Compound	Space group	Functional	Result
BaVF6	R-3m	ωB97X	volume of the conventional unit cell (hexagonal axes) 341.2 Å³; number of formula units Z 3
Ca3In3Sn2VO14	P321	r2SCAN	volume of the conventional unit cell 328.0 Å³; number of atoms in the cell 23